[HSE06 + spin-orbit coupling] GaSb/InxAl1−xAs (x = 0.625) heterostructure, pseudomorphic on GaSb(001): electron barrier from the first layer into the second = -0.419 eV, hole barrier from the first layer into the second = 0.628 eV, calculated first layer's gap = 0.589 eV, calculated second layer's gap = 0.798 eV
[HSE06 + spin-orbit coupling] InxGa1−xP (x = 0.4375)/AlxGa1−xAs (x = 0.875) heterostructure, pseudomorphic on GaAs(001): electron barrier from the first layer into the second = -0.013 eV, hole barrier from the first layer into the second = 0.023 eV, calculated first layer's gap = 1.955 eV, calculated second layer's gap = 1.965 eV
[HSE06 + spin-orbit coupling] AlxGa1−xN (x = 0.25)/AlxGa1−xN (x = 0.375) heterostructure, pseudomorphic on AlN(0001): electron barrier from the first layer into the second = 0.159 eV, calculated first layer's gap = 3.856 eV, calculated second layer's gap = 4.133 eV
[HSE06 + spin-orbit coupling] InP/InxGa1−xAs (x = 0.5625) heterostructure, pseudomorphic on InP(001): electron barrier from the first layer into the second = -0.329 eV, hole barrier from the first layer into the second = -0.454 eV, calculated first layer's gap = 1.384 eV, calculated second layer's gap = 0.601 eV
[a dielectric-dependent hybrid + spin-orbit coupling] PbZrxHf1−xO3 (x = 0.5)/LaLuO3 heterostructure, pseudomorphic on PbZr0.5Hf0.5O3(001) (remark: this method failed a lab check: barrier for electrons): electron barrier from the first layer into the second = 2.775 eV
[HSE06 + spin-orbit coupling] HgxCd1−xS (x = 0.1875)/MgS1−xSex (x = 0.75) heterostructure, pseudomorphic on InP(001): electron barrier from the first layer into the second = 1.477 eV, hole barrier from the first layer into the second = 0.419 eV, calculated first layer's gap = 1.727 eV, calculated second layer's gap = 3.623 eV
[HSE06 + spin-orbit coupling] Hg0.625Mg0.375Te/Cd0.6875Mg0.3125Se0.1875Te0.8125 on CdTe(001): electron barrier from the first layer into the second = 0.506 eV, hole barrier from the first layer into the second = 0.304 eV, calculated first layer's gap = 0.767 eV, calculated second layer's gap = 1.578 eV
[HSE06 + spin-orbit coupling] AlAs1−xSbx (x = 0.25)/In0.25Al0.4375Ga0.3125As heterostructure, pseudomorphic on AlAs0.75Sb0.25(001): electron barrier from the first layer into the second = -0.137 eV, hole barrier from the first layer into the second = 0.020 eV, calculated first layer's gap = 1.620 eV, calculated second layer's gap = 1.503 eV
[a dielectric-dependent hybrid + spin-orbit coupling] SrZrO3/BaHfxSn1−xO3 (x = 0.75) heterostructure, pseudomorphic on BaHf0.75Sn0.25O3(001) (remark: this method failed a lab check: barrier for electrons): electron barrier from the first layer into the second = 0.210 eV
[HSE06 + spin-orbit coupling] AlAs1−xPx (x = 0.125)/GaAs heterostructure, pseudomorphic on AlAs(001): electron barrier from the first layer into the second = -0.0437 eV, hole barrier from the first layer into the second = -0.636 eV, calculated first layer's gap = 1.95 eV, calculated second layer's gap = 1.27 eV
[HSE06 + spin-orbit coupling] Hg0.3125Zn0.375Cd0.3125S0.375Se0.5Te0.125/ZnxCd1−xSe (x = 0.5) heterostructure, pseudomorphic on InP(001): electron barrier from the first layer into the second = 0.455 eV, hole barrier from the first layer into the second = 0.262 eV, calculated first layer's gap = 1.03 eV, calculated second layer's gap = 1.75 eV
[HSE06 + spin-orbit coupling] InxAl1−xP (x = 0.5625)/AlxGa1−xAs (x = 0.375) heterostructure, pseudomorphic on In0.4375Ga0.5625P(001): electron barrier from the first layer into the second = 0.111 eV, hole barrier from the first layer into the second = -0.486 eV, calculated first layer's gap = 2.20 eV, calculated second layer's gap = 1.83 eV